Computed values

2H-Se2W [P63/mmc, hexagonal]
functional: PET-OMat-S+D3(BJ) (machine-learned potential)
unit cell volume: 120.0 Å³
number of formula units Z: 2
volume per atom: 20.00 Å³